First-principles data

crystal & symmetry & case & experimental value & theory & remark & result \\
\hline
Na2CdCl4 & Pbam & holes & - & HSE06 + SOC & - & Seebeck coefficient at 900 K (doping 1e+18 per cm³) 848 μV/K; Seebeck coefficient at 900 K (doping 1e+19 per cm³) 650 μV/K; Seebeck coefficient at 900 K (doping 1e+20 per cm³) 451 μV/K; Seebeck coefficient at 900 K (doping 1e+21 per cm³) 253 μV/K \\
ZrTiO4 & P2/c & -1% biaxial strain in the (010) plane & - & GGA-PBEsol & - & electron effective mass 1.81 electron masses \\
monoclinic cesium tetrachloroaurate (CsAuCl$_{4}$) & No. 15 & - & - & r2SCAN+rVV10 & - & elastic constant (C44) 7.7 GPa; elastic constant (C55) 2.6 GPa; elastic constant (C66) 5.9 GPa; elastic constant (C15) -4.2 GPa; elastic constant (C25) -0.9 GPa; elastic constant (C35) 0.4 GPa \\
hexagonal AuGaZr & No. 187 & - & - & r²SCAN & - & phonon-limited resistivity at 300 K 55.0 μΩ cm \\
monoclinic Ba$_{5}$InSe$_{6}$ & No. 12 & - & - & r2SCAN+rVV10 & - & energy above hull 99 meV/atom; cohesive energy 4.51 eV/atom; density 5.12 g/cm³ \\
orthorhombic cesium fluorosulfite (CsSO$_{2}$F) & No. 62 & - & - & HSE & - & computed least direct gap 6.52 eV; density 3.06 g/cm³; energy above competing phases 55 meV/atom \\
hexagonal AsBeNa & No. 194 & under biaxial strain of +2% in the (10$\bar{1}$0) plane, other dimensions fixed & - & r²SCAN & - & computed smallest direct gap 1.764 eV \\
tetragonal MoO$_{6}$Rh$_{2}$ & No. 136 & p-type conduction & - & HSE06 + SOC & - & Seebeck coefficient at 300 K (doping 1e+18 per cm³) 708 μV/K; Seebeck coefficient at 300 K (doping 1e+19 per cm³) 510 μV/K; Seebeck coefficient at 300 K (doping 1e+20 per cm³) 315 μV/K; Seebeck coefficient at 300 K (doping 1e+21 per cm³) 141 μV/K \\
Ti3ZnB4 & Pmmm & - & - & r2SCAN-L & - & density of states within about 0.2 eV of the Fermi level 0.198 states/eV per atom \\
monoclinic AgAl$_{2}$IS$_{3}$ & No. 8 & - & - & r²SCAN & - & electron effective mass 0.27 electron masses \\
monoclinic In$_{5}$Mg$_{4}$Zn$_{2}$ & No. 10 & - & - & r²SCAN & - & colour CIELAB (L*) 94; colour CIELAB (a*) 1; colour CIELAB (b*) 3; colour CIELAB (C*) 3 \\
Ba2LaAg5S6 & C2/m & Zr on La's site & - & r2SCAN with HSE06 band edges & further charges may be stable & unpaired electrons (charge +1) 0.00; unpaired electrons (charge 0) 1 \\
Ba2MgBiSb & Cmc21 & holes & - & r2SCAN + SOC & The undoped crystal's own electrons and holes change the coefficient by 10 μV/K or more up to 10¹⁸ per cm³ at 900 K, and the second set's often at heavier doping and lower temperature too. Those values hang on the gap, and on giving electrons and holes the same relaxation time. r2SCAN usually makes a gap too narrow. HSE06 gives these bands a gap of 0.82 eV & highest power factor over relaxation time (300 K) 4.6 ×10¹⁰ W/(m K² s); highest power factor over relaxation time (600 K) 12 ×10¹⁰ W/(m K² s); highest power factor over relaxation time (900 K) 18 ×10¹⁰ W/(m K² s) \\
tetragonal iron tetrafluoride (FeF$_{4}$) & No. 121 & - & - & PBEsol+DMFT & - & largest lasting moment of a d shell in the paramagnet 3.834 μB; largest instantaneous moment of a d shell 3.933 μB \\
tetragonal ordered Ta$_{0.75}$Nb$_{0.25}$Ru & No. 139 & -0.8% strain applied along the [110] axis & - & r²SCAN & - & volume 15.8 Å³ per atom \\
Y2CuNi & P4/mmm & - & - & rev-vdW-DF2 & - & density of states within about 0.2 eV of the Fermi level 0.743 states/eV per atom \\
GaHf4N3 & P63/mmc & - & - & r²SCAN & - & shear modulus 131 GPa; Young's modulus 326 GPa \\
trigonal Ba$_{2}$CoH$_{6}$Li & No. 164 & - & - & r2SCAN shifted to the HSE06 gap & - & refractive index at 589 nm (across c) 2.82; refractive index at 589 nm (along c) 2.74 \\
triclinic CuF$_{12}$Ra$_{2}$V$_{2}$ & No. 1 & - & - & HSE & - & computed least direct gap 3.36 eV; computed band gap with spin-orbit coupling 3.36 eV \\
MgPd(100) grown on Si$_{2}$CN$_{4}$(100) & - & - & - & r2SCAN+rVV10 & this method failed a lab check: work of separation & work of separation 1.40 J/m² \\
Mo5NiIr4 & P4/mmm & - & - & r²SCAN & - & electrons per atom (filled shells, Mo 4d) 5.2; band centre from the Fermi level (filled shells, Mo 4d) -3.01 eV; electrons per atom (filled shells, Ni 3d) 8.7; band centre from the Fermi level (filled shells, Ni 3d) -2.43 eV; electrons per atom (filled shells, Ir 5d) 7.8; band centre from the Fermi level (filled shells, Ir 5d) -3.61 eV \\
rhombohedral BOYS (Sr$_{3}$Y(BO$_{3}$)$_{3}$) & No. 148 & - & - & HSE & - & computed least direct gap 6.47 eV; computed band gap with spin-orbit coupling 6.44 eV \\
tetragonal C$_{20}$H$_{24}$Cl$_{2}$N$_{8}$Ru & No. 79 & - & - & r2SCAN+rVV10 & - & hole mass (along c) 14 m_e \\
stannite-type copper zinc germanium sulfide & - & - & - & the RPA on the bulk modulus (on r2SCAN's orbitals) & - & bulk modulus by the RPA 79.1 GPa \\
Cu(001) on Sb2O3(100) (valentinite structure) & - & - & - & r2SCAN+rVV10 & this method failed a lab check: a work of adhesion's change between two substrates & work of separation 0.540 J/m²; work of adhesion (at most twice the metal's surface energy) 0.536 J/m²; contact angle 137 degrees \\
fluorite-structured CaF$_{2}$(110) with an Ir(111) overlayer & - & - & - & r2SCAN+rVV10 & this method failed a lab check: a work of adhesion's change between two substrates & work of separation 0.550 J/m²; work of adhesion (at most twice the metal's surface energy) 0.549 J/m²; contact angle 144 degrees \\
gallium nitride (GaN) & - & -2.4% strain applied along the [1$\bar{1}$00] axis & unstrained GaN (wurtzite, P63mc): band gap = 3.39 eV (298 K) & GLLB-SC & - & computed smallest direct gap 3.097 eV \\
trigonal H$_{6}$Na$_{2}$RbRh & No. 164 & - & - & r²SCAN & - & field gradient Vzz (Rb) -17.1 ×10²¹ V/m²; field gradient's asymmetry (Rb) 0.00; quadrupole coupling size (Rb) 55.0 MHz; highest NQR line (Rb) 27.5 MHz; field gradient Vzz (Na) 1.54 ×10²¹ V/m²; field gradient's asymmetry (Na) 0.00 \\
rhombohedral KO$_{12}$Sb$_{3}$Zn$_{4}$ & No. 146 & - & - & HSE & - & computed band gap 3.70 eV \\
hexagonal Ga$_{3}$IrMg$_{3}$Pd$_{2}$ & No. 189 & - & - & r²SCAN & - & field gradient Vzz (Mg) 0.59 ×10²¹ V/m²; field gradient's asymmetry (Mg) 0.97; quadrupole coupling size (Mg) 2.84 MHz; highest NQR line (Mg) 0.753 MHz; field gradient Vzz (Ga) -7.26 ×10²¹ V/m²; field gradient's asymmetry (Ga) 0.29 \\
monoclinic AsP$_{3}$Sn$_{2}$Zn$_{2}$ & No. 5 & - & - & r²SCAN & - & rms displacement along one axis at 298 K (Zn) 0.103 Å; rms displacement along one axis at 298 K (Sn) 0.090 Å; rms displacement along one axis at 298 K (As) 0.090 Å; rms displacement along one axis at 298 K (P) 0.089 Å \\
rhombohedral Ba$_{2}$O$_{12}$Os$_{3}$Rb & No. 166 & - & - & r²SCAN & - & formation energy -1.71 eV per atom \\